DFT results

According to r2SCAN+rVV10, Na2(BH4)Br (space group #88) has a unit cell volume (32 atoms) of 411.8 Å³. According to r2SCAN+rVV10, KGdTe2 (space group #166) has a cell volume (hexagonal axes, 12 atoms) of 426.1 Å³. At the DFT-HSE06 level, Ba2CuSe3 (space group #71) shows a unit cell volume of 363.3 Å³, a number of formula units Z of 2 and a volume per atom of 30.28 Å³. According to DFT-PBE, SiSn (space group #119) has a unit cell volume of 87.86 Å³ and a number of formula units Z of 2. According to DFT-PBEsol, Na8SeO3 (space group #221) has a cell volume V (12 atoms) of 203.4 Å³. At the DFT-r2SCAN level, Pb3O4 (space group #55) shows a volume of the conventional unit cell (14 atoms) of 238.4 Å³ and a volume per atom of 17.03 Å³. According to DFT-r2SCAN, CdSbO2F (space group #11) has a volume of the unit cell of 156.5 Å³ and a number of atoms in the cell of 10. At the vdW-DF-cx level, HfN (space group #194) shows a cell volume V (4 atoms) of 45.72 Å³.